Calculated properties

r²SCAN+rVV10 predicts that CsPbBr2Cl (space group #63) has a principal component of the electric field gradient at the cesium site of 4.15 ×10²¹ V/m², an EFG asymmetry parameter η at the Cs site of 0.10, an absolute value of eQV_zz/h at the cesium nucleus of 0.344 MHz, a highest ν_NQR(Cs) of 0.074 MHz, a principal component of the electric field gradient at the lead site of -3.13 ×10²¹ V/m² and an EFG asymmetry parameter η at the Pb site of 0.42.
DFT-r2SCAN gives Sr4CaAl9 (space group #166) (remark: metallic, and in good metals electrons carry most of the heat) a ratio of bulk modulus to shear modulus of 1.38, a v_l of 5.49 km s⁻¹, a transverse elastic wave velocity v_t of 3.33 km s⁻¹, a v_m of 3.68 km s⁻¹, a Debye temp. of 375 K and a minimum lattice thermal conductivity of 0.79 W/(m·K).
DFT-r2SCAN predicts that NbSiO4 (space group #141) (T = 300 K) has an intragrain lattice thermal conductivity along a for a grain size of 100 nm of 11 W/(m·K), a b-axis lattice thermal conductivity of a single 100 nm grain of 11 W/(m·K) and a c-axis κ_ph within one 100 nm crystallite of 17 W/(m·K).
DFT-HSE06 gives LaPdBi2 (space group P4/nmm) a calculated electronic band gap of 0.00 eV.